Calculated properties

With r2SCAN meta-GGA, we obtain for HfPdGa₅ (P4/mmm, No. 123) an E_hull of 54 meV atom⁻¹, a cohesion energy of 3.90 eV atom⁻¹, a DOS(E_F) of 0.31 per eV per atom, a Sommerfeld parameter γ from the bare DOS at E_F of 5.11 mJ/(mol K²), a crystal density of 8.78 g cm⁻³ and a SOC-corrected formation energy of -0.375 eV atom⁻¹.
With r2SCAN+rVV10, we obtain for magnesium telluride (MgTe) (P4₂/mnm, No. 136) a S_vib at 50 K of 15.0 J/(mol K), a S_vib at 100 K of 32.6 J/(mol K), a S_vib at 200 K of 59.4 J/(mol K), a S_vib at 298 K of 77.6 J/(mol K), a S_vib at 600 K of 111.2 J/(mol K) and a S_vib at 1000 K of 136.6 J/(mol K). When MgTe (phase not stated) is measured, the standard entropy is 74.48 J/(mol K) (298.15 K).
With r2SCAN+rVV10, we obtain for amorphous 43.9Al₂O₃–44.6MgO–11.5SiO₂ (mol%) (remark: a learned potential made the glass) a phonon entropy at 300 K of 1.68 k_B per atom and an E_ZPE of 87.8 meV atom⁻¹.
With r2SCAN meta-GGA, we obtain for Ca2Zn4AlSi3 (P-4m2) an E_hull of 21 meV atom⁻¹, a cohesion energy of 3.11 eV atom⁻¹, a DOS(E_F) of 0.19 per eV per atom, a Sommerfeld parameter γ from the bare DOS at E_F of 4.6 mJ/(mol K²) and a crystal density of 4.18 g cm⁻³.
With PBEsol+DMFT, we obtain for RuIrO4 (Pmn21) (-1.2% biaxial strain in the (001) plane) a coefficient of the T-linear term in the electronic heat capacity of 11.022 mJ/(mol K²).
With r2SCAN meta-GGA, we obtain for CoNi4Rh2Ir (P2/m) an E_hull of 52 meV atom⁻¹, a cohesion energy of 5.13 eV atom⁻¹, a DOS(E_F) of 0.95 per eV per atom, a Sommerfeld parameter γ from the bare DOS at E_F of 17.84 mJ/(mol K²), a crystal density of 11.85 g cm⁻³ and a SOC-corrected formation energy of 0.032 eV atom⁻¹.
Calculations on Li₂Rh (Fm-3m, No. 225) with PBEsol+DMFT at 600 K with a fixed double counting yield a magnetic-ion share of the DMFT DOS at the gap edge where that share is smaller (0 if gapless or if a wide band sets the gap) of 0.00 % and an electronic heat capacity coefficient by DMFT of 5.4 mJ/(mol K²).
With r2SCAN meta-GGA, we obtain for In₁₂Ga₆Ge (R-3, No. 148) a cohesion energy of 2.51 eV atom⁻¹, a DOS(E_F) of 0.40 per eV per atom, a Sommerfeld parameter γ from the bare DOS at E_F of 17.7 mJ/(mol K²) and a crystal density of 6.62 g cm⁻³.
Calculations on germanium disulfide (GeS2) (Fd-3m, No. 227) with r2SCAN, harmonic yield a first phonon band gap edge ratio from r2SCAN (upper/lower, 1 when there is no gap) of 1.09, a vibrational zero-point energy at the r²SCAN level of 42.0 meV atom⁻¹ and a DFT (r2SCAN) vibrational entropy at T = 298 K of 79.8 J/(mol K). When GeS2 (orthorhombic, Fdd2) is measured, the standard entropy is 87.4 J/(mol K) (298 K).
With PET-MAD, harmonic, on a structure that the potential relaxed and DFT didn't, we obtain for Al₄Ge₃ (P-4m2, No. 115) an upper-to-lower edge frequency ratio of the lowest phonon band gap (machine-learning potential, 1 if no gap) of 1, a zero-point energy from a machine-learned potential of 37.1 meV atom⁻¹ and a MLIP vibrational entropy S_vib at 298 K of 207.9 J/(mol K).
With r2SCAN meta-GGA, we obtain for CaLaRhGa (Amm2, No. 38) an E_hull of 37 meV atom⁻¹, a cohesion energy of 4.22 eV atom⁻¹, a DOS(E_F) of 0.67 per eV per atom, a Sommerfeld parameter γ from the bare DOS at E_F of 6.28 mJ/(mol K²) and a crystal density of 5.87 g cm⁻³.
With r2SCAN meta-GGA, we obtain for 2H-indium arsenide (InAs) a lowest q = 0 optical phonon frequency ν_opt (minus sign if imaginary) of 41.94 cm^-1, a linear thermal expansion coefficient perpendicular to the c axis at 300 K of 5.076 10⁻⁶/K, a CTE ∥ c at 300 K of 5.560 10⁻⁶/K, a Grüneisen γ(300 K) of 0.658, an isobaric heat capacity at 300 K of 47.66 J/(mol K) and a S(298.15 K) of 77.02 J/(mol K). Measurements on InAs (F-43m) find a linear thermal expansion coefficient of 5.3 10⁻⁶/K (298 K), a Grüneisen parameter of 0.54 (298 K) and a standard entropy of 75.7 J/(mol K) (single crystal, 298 K). Measurements on InAs (cubic, F-43m) find a heat capacity of 47.78 J/(mol K). Measurements on InAs (zincblende, F-43m) find a linear thermal expansion coefficient of 5.19 10⁻⁶/K.
With PBEsol+DMFT, we obtain for Ru₃RhCo₆ (P3m1, No. 156) a coefficient of the T-linear term in the electronic heat capacity of 102.7 mJ/(mol K²).
Calculations on MnFe₆Ga (P-6m2, No. 187) with PBEsol+DMFT yield a coefficient of the T-linear term in the electronic heat capacity of 101.28 mJ/(mol K²).
With r2SCAN meta-GGA, we obtain for MnAuAsO (P4/nmm, No. 129) an E_hull of 283 meV atom⁻¹, a cohesion energy of 3.79 eV atom⁻¹, a DOS(E_F) of 0.40 per eV per atom, a Sommerfeld parameter γ from the bare DOS at E_F of 3.80 mJ/(mol K²), a crystal density of 7.65 g cm⁻³ and a SOC-corrected formation energy of -0.713 eV atom⁻¹.
Calculations on Sr2Pt8As (Amm2) with r2SCAN meta-GGA yield an E_hull of 0.0 meV atom⁻¹, a cohesion energy of 5.43 eV atom⁻¹, a DOS(E_F) of 0.46 per eV per atom, a Sommerfeld parameter γ from the bare DOS at E_F of 12.0 mJ/(mol K²), a crystal density of 14.35 g cm⁻³ and a SOC-corrected formation energy of -0.675 eV atom⁻¹.